DFT results

MgMnO3 in R-3; r²SCAN with spin-orbit coupling in second variation; orbital moment of the most magnetic atom in r2SCAN: -0.015 μB